{"compound": "Al5As2Sb3", "space_group": "No. 160", "method": "GGA-PBEsol", "lowest optical phonon at the zone centre (negative if imaginary) [cm⁻¹]": 38.84}
{"compound": "Hf2S3", "space_group": "No. 166", "method": "rev-vdW-DF2", "lowest optical phonon at the zone centre (negative if imaginary) [cm⁻¹]": 73.88}
{"compound": "NiV2Si2", "space_group": "No. 71", "method": "HSE", "lowest optical phonon at the zone centre (negative if imaginary) [cm⁻¹]": 15.68}
{"compound": "AuMoTi2", "space_group": "No. 225", "method": "r²SCAN", "lowest optical phonon at the zone centre (negative if imaginary) [cm⁻¹]": 161.0}
{"compound": "Sb4GaNAs4", "space_group": "No. 82", "method": "r²SCAN", "lowest optical phonon at the zone centre (negative if imaginary) [cm⁻¹]": 56.57}
{"compound": "GeIn2Te4", "space_group": "No. 166", "method": "rVV10", "lowest optical phonon at the zone centre (negative if imaginary) [cm⁻¹]": -56.92}
{"compound": "ZnBe2MgS4", "space_group": "No. 111", "system": "+1% biaxial strain parallel to (001)", "method": "GGA-PBEsol", "lowest optical phonon at the zone centre (negative if imaginary) [cm⁻¹]": 111.1}
{"compound": "Mg2ScAl3O8", "space_group": "Cm", "method": "GGA-PBEsol", "lowest optical phonon at the zone centre (negative if imaginary) [cm⁻¹]": 64.82, "mean electronic relative permittivity": 3.693, "long-wavelength refractive index (mean over directions)": 1.922}